First-principles data

| Formula | Space group | System | Theory | Remark | Substitution energy [eV] |
|---|---|---|---|---|---|
| MgCd2Zn3O6 | #156 | Ag_Cd defect (site 2 of 2), 1 in 6 | PBE | doubtful | 2.55 |
| TiCoNiSi6 | Cm | Cu substituting for Ni, 1 in 4 | r²SCAN | doubtful: it includes the strain energy of another functional's geometry | 1.59 |
| SbI4 | #74 | Ge_Sb defect, 1 in 6 | PET-MAD-S 1.6 (machine-learned potential) | doubtful: it includes the strain energy of another functional's geometry | 0.55 |
| GeBi2Sb2Te7 | P3m1 | Hf substituting for Sb (site 1 of 2), 1 in 6 | LDA | doubtful: it includes the strain energy of another functional's geometry | -0.66 |
| PdZnAl4 | R-3m | Ga substituting for Zn, 1 in 4 | PET-OMAD-S (machine-learned potential) | - | -0.11 |
| Nb2AlC MAX phase | P63/mmc | Zn substituting for Al, 1 in 8 | MACE-MPA-0 (machine-learned potential) | - | 0.76 |
| SrAg4AsSb | R3m | Si substituting for As, 1 in 4 | MS2 | doubtful: it includes the strain energy of another functional's geometry | 1.02 |
| GaAl5N6 | #157 | As_N defect (site 1 of 3), 1 in 18 | TPSS | doubtful: it includes the strain energy of another functional's geometry | 4.79 |